| Formula | Space group | Case | Functional | Result |
|---|---|---|---|---|
| Gd5Y3O12 | I212121 | (101) surface, ending in GdO3 over 2 Gd and, on the other side, ending in GdO2 over Y2O | DFT (r2SCAN) | mean specific surface energy 1.26 J m⁻²; filled surface-state level above Ev 0.31 eV; offset of the empty surface band minimum below the bulk CBM 0.61 eV; half the trace of the mean surface stress tensor (tensile positive) 0.3 N/m |
| hexagonal Y₆NiIn₂ | P6̄2m | (0001) facet, top layer Y₃Ni, then Y₃In₂ and, on the other side, top layer Y₃In₂, then Y₃Ni | DFT (r2SCAN) | mean specific surface energy 1.09 J m⁻²; half the trace of the mean surface stress tensor (tensile positive) 1.3 N/m |
| cubic DyMg | Pm3̄m | (111) facet, top layer Mg, then Dy and, on the other side, top layer Dy, then Mg | DFT (r2SCAN) | mean specific surface energy 1.21 J m⁻²; half the trace of the mean surface stress tensor (tensile positive) 0.4 N/m |
| tetragonal Ru₂Sn₃ | - | (102) facet, top layer half a plane of Sn, then Sn and Sn | DFT (r2SCAN) | mean specific surface energy 1.33 J m⁻²; half the trace of the mean surface stress tensor (tensile positive) 1.5 N/m |
| MgPd4Cu3 | P4/mmm | (100) surface, ending in MgPd2Cu over Pd2Cu2 and, on the other side, ending in Pd2Cu2 over MgPd2Cu | DFT (r2SCAN) | mean specific surface energy 1.52 J m⁻²; half the trace of the mean surface stress tensor (tensile positive) 1.7 N/m |
| orthorhombic Mn₂GeS₄ | Pnma | (010) facet, top layer S, then Mn and, on the other side, top layer MnGeS₂, then S | DFT (r2SCAN) | mean specific surface energy 0.71 J m⁻²; offset of the empty surface band minimum below the bulk CBM 0.70 eV; half the trace of the mean surface stress tensor (tensile positive) 0.5 N/m |
| hexagonal CaZn₅ | P6/mmm | (101̄0) facet, top layer half a plane of Zn, then 2 Zn and, on the other side, top layer half a plane of Zn, then CaZn | DFT (r2SCAN) | mean specific surface energy 1.12 J m⁻²; half the trace of the mean surface stress tensor (tensile positive) 0.5 N/m |
| monoclinic MnFe₃B₄ | Pm | (100) facet, top layer MnB, then FeB and, on the other side, top layer FeB, then FeB and FeB | DFT (r2SCAN) | mean specific surface energy 2.56 J m⁻²; half the trace of the mean surface stress tensor (tensile positive) 2.5 N/m |
| orthorhombic La₅RuTe₂ | Pbam | (110) facet, top layer Te, then 2 La and, on the other side, top layer La, then La and Te | r²SCAN+rVV10 | mean specific surface energy 0.85 J m⁻²; half the trace of the mean surface stress tensor (tensile positive) 0.7 N/m |
| orthorhombic Bi₃TiO₇ | C222₁ | (001) facet, top layer Bi₂O₃, then 2 O and, on the other side, top layer 2 O, then BiTi | DFT (r2SCAN) | mean specific surface energy 0.46 J m⁻²; half the trace of the mean surface stress tensor (tensile positive) 0.0 N/m |
| monoclinic LaY₇O₁₂ | C2/c | (110) facet, top layer YO₂, then O and, on the other side, top layer YO₂, then Y₂O₂, YO₂ and O | DFT (r2SCAN) | mean specific surface energy 1.22 J m⁻²; filled surface-state level above Ev 0.24 eV; offset of the empty surface band minimum below the bulk CBM 0.87 eV; half the trace of the mean surface stress tensor (tensile positive) 0.5 N/m |
| Sc8Te3 | C2/m | (001) surface, ending in half a plane of Te over 2 Sc and, on the other side, ending in half a plane of Te over Sc and ScTe | DFT (r2SCAN) | mean specific surface energy 0.96 J m⁻²; half the trace of the mean surface stress tensor (tensile positive) 0.5 N/m |